Computed values

1. HfPd$_{5}$Al$_{2}$ (space group No. 139): r²SCAN unit-cell volume (16 atoms) 239.2 Å³